formula & symmetry & theory & remark & total spin moment [μB per formula unit] \\
\hline
SrCaLa$_2$CoTe$_2$O$_{12}$ & R3 & r2SCAN & another spin order may be lower & 3.00 \\
AlCr$_3$N$_4$ & Pm$\bar{3}$m & r2SCAN & - & 0.00 \\
PuIr$_3$B$_2$ & P6/mmm & r2SCAN & other calculations of this phase find no net moment & 5.27 \\
Lu$_4$Zn$_{15}$ & C2/m & r2SCAN & - & 0.00 \\
SbSiTe4 & P-3, no. 147 & r²SCAN+rVV10 & the magnetic order is undecided & 0.28 \\
Cr2Se3 & R-3c & HSE06 & - & 6.0 \\
NaBa4As3O & I4/mcm & r²SCAN+rVV10 & - & 0.00 \\
FeNi$_5$ & R32 & r2SCAN & - & 6.38 \\
Cd$_2$SCl$_2$ & P$\bar{3}$m1 & r²SCAN+D4 & - & 0.00 \\
EuAl2S4 & Cccm & PBE+U & - & 7.0 \\
inverse Heusler Fe2CoSi & F-43m & optPBE-vdW & - & 4.94 \\
Rb$_2$LiGaF$_6$ & R$\bar{3}$m & PBE & - & 0.00 \\
AgMg$_2$InS$_4$ & I$\bar{4}$2m & r²SCAN+rVV10 & - & 0.00 \\
LiClO4 & Pmn21 & r²SCAN+rVV10 & - & 0.00 \\
VCo3Pd2 & C2/m & r2SCAN & the magnetic order is undecided & 0.00 \\
Li$_2$BeTiO$_4$ & I$\bar{4}$ & r2SCAN & - & 0.00 \\
Lu$_3$HfN$_4$ & Pm$\bar{3}$m & PBE & - & 0.00 \\
Co$_8$Pt & I4/mmm & TM & - & 14.40 \\
FeN & I4/mmm & GAM & - & 0.00 \\
TaFeTe$_2$ & P3m1 & HSEsol & another spin order may be lower & 0.98 \\
Cr$_3$Ni$_9$Ga$_4$ & Pm$\bar{3}$m & PBE & another spin order may be lower & 11.30 \\
Fe5Sn7 & I4mm & r2SCAN & - & 0.00 \\
Eu$_6$Al$_{22}$Sn & Fm$\bar{3}$m & PBE+U & another spin order may be lower & 43.88 \\
MnRh$_2$Si & Fm$\bar{3}$m & HSE06 & - & 5.03 \\